Simulation summary

## MoRhCu2 (P4/mmm, No. 123)
HSE06 results
remark: doubtful: it relaxed to a cell whose proportions differ from the given one's by over 8%; without LO-TO splitting
ω_max(Γ): 233 cm⁻¹

## Zr2MoCu (P4/mmm, No. 123)
r2SCAN results
minimum zirconium–molybdenum bond distance d_min: 2.85 Å
minimum zirconium–copper bond distance d_min: 2.88 Å

## TaMo3Fe8 (P3m1)
r2SCAN results
magnitude of ms(Ta) with SOC: 0.24 μ_B
magnitude of ms(Fe) with SOC: 2.66 μ_B
spin contribution to the total magnetic moment with SOC: 20.84 μB per formula unit

## Dy-123 (dysprosium barium copper oxide)
r2SCAN results
44 component of the elastic stiffness tensor in Voigt notation: 58.7 GPa
55 component of the elastic stiffness tensor in Voigt notation: 47.9 GPa
66 component of the elastic stiffness tensor in Voigt notation: 97.5 GPa

## Ni4InSb (C2/m, No. 12)
PBEsol results
lowest zone-center optical phonon frequency (negative if imaginary): -72.82 cm⁻¹

## CuC2NH2Br (P-1, No. 2)
r²SCAN+rVV10 results
shear elastic modulus: 6.8 GPa
tensile modulus: 18.3 GPa
transverse contraction ratio: 0.34
D_calc: 3.29 g/cm3
hydrostatic bulk modulus: 18.1 GPa
AU: 6.8

## orthorhombic RuB2 (110)/orthorhombic InPO4 (001)
r²SCAN+rVV10 with HSE06 band edges results
remark: this method failed a lab check: a barrier's change between two metals on one substrate
Schottky barrier height for electrons: 1.16 eV
Schottky barrier height for holes: 3.37 eV

## Pna21 MgSiN2(010) on I41/a CaMoO4(001)
r²SCAN+rVV10 with HSE06 band edges results
Ev(film) - Ev(substrate): 1.26 eV
Ec(film) - Ec(substrate): 2.03 eV